Simulation summary

1. zinc-blende AlP [F-43m], carriers: holes: PBEsol, with HSE06's band energies hole mobility from full matrix elements, along the best axis 100 cm²/(V s), weighted hole mobility, the mobility times the density-of-states mass to the power 3/2 210 cm²/(V s), momentum relaxation time of holes 41 fs, size of the Seebeck coefficient with 10¹⁸ holes per cm³, by that model 510 μV/K, acoustic phonons' share of the holes' resistance, to the nearest 5% 35 %, holes' density-of-states mass on HSE06's bands 1.57 mₑ